Computed values

RuFeSr2O6 (Fm-3m); r2SCAN+U; density: 5.87 g/cm3
Zn4B6O13 (I-43m), germanium at the boron position, at the allowed chemical potentials that minimize its formation energy; r2SCAN with HSE06 band edges; ΔE_f(q = -1) with the Fermi energy at the VBM: 8.16 eV
AgBO2 (Cc), cadmium at the silver position, μ_i fixed by the host's decomposition phases; r2SCAN with HSE06 band edges; ΔE_f(q = 0) with the Fermi energy at the VBM: 2.62 eV; ΔE_f(q = -1) with the Fermi energy at the VBM: 3.52 eV
La2ZnIrO6 (P21/c); r²SCAN; effective density of states in the valence band at 300 K: 2.1e+20 per cm³; energy separation to the next valence band of the same spin: 0.00 eV; separation of the valence-band edges of the two spin channels: 0.09 eV
Cu3SrSi4O12 (Im-3); PBEsol+DMFT; largest persistent d-electron local moment in the paramagnet: 0.897 μ_B; largest equal-time local magnetic moment of any d shell: 0.953 μ_B
Nb3C2As (P6_3/mmc); r²SCAN; elastic modulus c11: 346 GPa; elastic modulus c12: 89.2 GPa; elastic modulus c13: 209 GPa; elastic modulus c33: 357 GPa; elastic modulus c44: 157 GPa
Au3NbTe2Se2 (Cmm2); HSE06+SOC; undoped thermopower S at 900 K with relaxation time inversely proportional to the DOS: 799 uV/K
AlTlPo2 (I4/mcm), +4.5% biaxial strain parallel to (001); r²SCAN; calculated energy gap: 0.3 eV
Be11Zn2S12 (C2/c); HSE06; calculated energy gap: 1.1 eV
interface between Pd(001) and MgO(110) (rock salt type); r2SCAN+rVV10 with HSE06 band edges; n-type barrier height: 3.62 eV
CuPd2La (Pnma), neutral copper-site vacancy; r²SCAN; change in net magnetic moment per vacancy: 0.00 μ_B
Cu6Au8Ga (R-3); r²SCAN; Ga quadrupolar coupling constant C_Q (absolute value): 42.6 MHz; position of the highest-frequency peak in the gallium NQR spectrum: 21.3 MHz
LiCs2PO4 (Cmc2_1); r²SCAN; average phonon frequency of the Cs atoms: 69 cm^-1; average phonon frequency of the Li atoms: 416 cm^-1; average phonon frequency of the P atoms: 623 cm^-1; average phonon frequency of the O atoms: 459 cm^-1
Re2NiO8 (P-3m1), neutral rhenium-site vacancy, periodic cell with 33 atoms; PBEsol+DMFT; largest persistent d-electron local moment in the paramagnet: 1.831 μ_B; largest equal-time local magnetic moment of any d shell: 1.889 μ_B
Ba5V5O14 (P-3m1), +1% biaxial strain in the (0001) plane; PET-OMat-S (machine-learned potential); strain energy per atom: 1.755 meV atom⁻¹; average in-plane stress (tensile positive): 1.806 GPa
PtGa2 on Si(110); r2SCAN with HSE06 band edges (remark: this method failed its lab check); n-type barrier height: 0.66 eV; p-type barrier height: 0.46 eV